Calculated properties

harmonic phonons in HSE06 (as a correction to r2SCAN's, with PBEsol+U's Born charges) run on orthorhombic Ca4MnO8Ti in Cmmm finished: maximum HSE06 phonon frequency at Γ (no NAC) = 902 cm⁻¹, minimum phonon frequency ω_min from the HSE06 hybrid functional (negative if imaginary, otherwise 0) = -112 cm⁻¹, wavenumber of the lowest-lying q = 0 optical phonon at the HSE06 level (negative for an unstable mode) = -112 cm⁻¹, phonon ω_min over cell-doubling q (HSE06, < 0 if imaginary) = -112 cm⁻¹, upper limit of the HSE06 phonon spectrum = 903 cm⁻¹